DFT results

Q: What does r2SCAN+U+rVV10 give for (NH$_4$)$_2$Mn$_3$(P$_2$O$_7$)$_2$·2H$_2$O (space group P2$_1$/c)?
A: The bulk over shear modulus is 2.59, the longitudinal sound speed is 5.65 km/s, the transverse sound speed is 2.85 km/s, the mean sound speed is 3.20 km/s, the Debye temperature is 447 K and the minimum lattice thermal conductivity is 1.4 W/(m K).

Q: What does r2SCAN+rVV10 give for C$_2$H$_7$GdO$_8$S (space group P$\bar{1}$)?
A: The bulk over shear modulus is 2.15, the longitudinal sound speed is 5.07 km/s, the transverse sound speed is 2.72 km/s, the mean sound speed is 3.04 km/s, the Debye temperature is 434 K and the minimum lattice thermal conductivity is 1.3 W/(m K).

Q: What does r2SCAN+U give for Tutton salt Cs$_2$Ni(SO$_4$)$_2$·6H$_2$O?
A: The bulk over shear modulus is 2.88, the longitudinal sound speed is 3.78 km/s, the transverse sound speed is 1.84 km/s, the mean sound speed is 2.07 km/s, the Debye temperature is 273 K and the minimum lattice thermal conductivity is 0.81 W/(m K).

Task: estimate the r²SCAN result for LaRhIrP$_2$ (space group P4/nmm) (remark: metallic, and in good metals electrons carry most of the heat).
Answer: bulk over shear modulus 2.27, longitudinal sound speed 5.35 km/s, transverse sound speed 2.82 km/s, mean sound speed 3.15 km/s, Debye temperature 364 K and minimum lattice thermal conductivity 0.92 W/(m K)

Task: estimate the r²SCAN result for Mg$_2$Ru$_2$Ge (space group P4/mbm) (remark: metallic, and in good metals electrons carry most of the heat).
Answer: bulk over shear modulus 2.49, longitudinal sound speed 5.44 km/s, transverse sound speed 2.78 km/s, mean sound speed 3.12 km/s, Debye temperature 363 K and minimum lattice thermal conductivity 0.94 W/(m K)

Task: estimate the r2SCAN+rVV10 result for AgAu2GeTe4 (space group I-42m) (remark: metallic, and in good metals electrons carry most of the heat).
Answer: bulk over shear modulus 4.61, longitudinal sound speed 3.13 km/s, transverse sound speed 1.28 km/s, mean sound speed 1.45 km/s, Debye temperature 139 K and minimum lattice thermal conductivity 0.33 W/(m K)

Task: estimate the r²SCAN result for Ba$_2$Ag$_3$Al$_5$ (space group Ibam) (remark: metallic, and in good metals electrons carry most of the heat).
Answer: bulk over shear modulus 2.14, longitudinal sound speed 4.20 km/s, transverse sound speed 2.25 km/s, mean sound speed 2.52 km/s, Debye temperature 261 K and minimum lattice thermal conductivity 0.59 W/(m K)

Q: What does r2SCAN+U give for CrVF$_6$ (space group R$\bar{3}$)?
A: The bulk over shear modulus is 0.94, the longitudinal sound speed is 5.05 km/s, the transverse sound speed is 3.35 km/s, the mean sound speed is 3.66 km/s, the Debye temperature is 477 K and the minimum lattice thermal conductivity is 1.2 W/(m K).